Computed values

Crystal	Space group	Theory	Remark	Result
SiS2-type BeBr2	-	B3LYP	it relaxed far from the starting structure	unit cell volume 962.4 Å³; number of formula units Z 4; volume per atom 80.20 Å³
CoMnNi3Pt3	P-4m2, tetragonal	PBEsol	-	unit cell volume (Z = 1) 100.6 Å³; volume per atom 12.58 Å³
CdZn5SSe5	Pm	LDA	-	unit cell volume (12 atoms) 270.0 Å³; volume per atom 22.50 Å³
Ca2Pb4S3Se3	Pmmm, orthorhombic	LAK	-	unit cell volume 339.0 Å³; number of formula units Z 1
AsGaSi4	P6_3mc, hexagonal	r²SCAN+rVV10	-	unit cell volume (Z = 2) 250.0 Å³
NaS2Yb	R-3m, rhombohedral	vdW-DF3-opt2	-	unit cell volume (hexagonal axes, 12 atoms) 260.8 Å³; volume per atom 21.73 Å³
Co2CsF9Rb2	P6_3/mmc, hexagonal	PBE+U	-	unit cell volume 498.1 Å³; number of formula units Z 2; volume per atom 17.79 Å³
RhSr2	Fm-3m, cubic	r²SCAN	-	unit cell volume 387.0 Å³; number of atoms in the cell 12
C4NiSc3	Immm, orthorhombic	LDA	-	unit cell volume (Z = 2) 169.6 Å³
perovskite FeO3Sr	-	PET-OMat-S (machine-learned potential)	-	unit cell volume 59.46 Å³; number of formula units Z 1
AlBN2	P-4m2, tetragonal	PET-MAD-S 1.6 (machine-learned potential)	-	unit cell volume (4 atoms) 32.14 Å³
AlAs2In	P3m1, trigonal	PBEsol	-	unit cell volume 101.5 Å³; number of formula units Z 1